First-principles data

Within r2SCAN+rVV10, Tl3Nd3NpS8 (thallium neodymium neptunium sulfide) (No. 166) (remark: 4f levels left out) is found to have an energy above hull (E_hull) of 44 meV/atom, a mass density of 5.85 g cm⁻³, a M_tot (excl. 4f) of 0.00 μB per formula unit and a formation enthalpy with spin-orbit coupling of -1.665 eV atom⁻¹. amorphous 62In2O3–38Al2O3 (mol%) was studied in r2SCAN+rVV10 (remark: a learned potential made the glass), where its average Z*(Al) equals 2.81 e, its average Z*(In) equals 3.19 e and its average Z*(O) equals -2.03 e. Within r2SCAN+rVV10, AgAl2Te3I (No. 8) is found to have a formation energy from the elements of -0.48 eV atom⁻¹. Within PBEsol, with the gap widened to HSE06's, calcite-type InBO3 (No. 167) is found to have an electronic part of the relative permittivity after widening the bandgap to that of HSE06 of 3.3 and a static dielectric constant with the band gap corrected to the HSE06 value of 9.9. Within r2SCAN+rVV10, Na4Li2RhSb4 (sodium lithium rhodium antimonide) (No. 128) is found to have a mass density of 4.71 g cm⁻³, a decomposition energy (negative if stable) of 200 meV/atom, a cohesive energy of 2.65 eV atom⁻¹ and a DOS at the Fermi level of 0.32 per eV per atom. Within DFT-PBEsol, a (100) slab of intermetallic Mn3Co (No. 139) (8.7 Å thick layer) (remark: doubtful) is found to have a density of states within about 0.2 eV of the Fermi energy of 1.166 states/eV per atom, an electron spin polarization in an energy window around EF of -0.92 % and a highest spin magnetic moment among all atomic sites of 3.014 Bohr magnetons. C6H5AsN2S2 (P-1) was studied in r2SCAN+rVV10, where its electron effective mass equals 2.60 m_0. intermetallic Hf2Pd4Au3 (No. 12) was studied in DFT-r2SCAN, where its reflectance at a wavelength of 450 nm equals 52 %, its reflectance at a wavelength of 550 nm equals 49 %, its reflectance at a wavelength of 633 nm equals 49 % and its reflectance at a wavelength of 650 nm equals 48 %. Within DFT-PBEsol, Ru3Cu (Pmmm) is found to have a softest optical mode frequency at q = 0 (negative if unstable) of 133.1 cm^-1, a total EPC strength λ of 0.729 and an electronic MFP λe (T = 300 K) of 3.101 nm. Within r2SCAN+rVV10, CsTi28B32O8N8 (P-6m2) is found to have an area-weighted mean surface energy from the Wulff construction of 0.78 J/m², a percentage of total facet area from the dominant form in the equilibrium morphology of 80 %, an ECS flatness of 8.54, a Wulff shape elongation of 1 and a Wulff shape sphericity Ψ of 0.49. Ba2NbO3N (Cmcm) was studied in DFT-r2SCAN, where its NN Nb–N separation equals 1.98 Å, its NN Nb–O separation equals 2.03 Å and its NN Ba–O separation equals 2.73 Å. Within Stillinger-Weber (force field), ordered Cd0.75Zn0.25S0.75Te0.25 (No. 1) is found to have a mean atomic volume of 25.6 A^3/atom.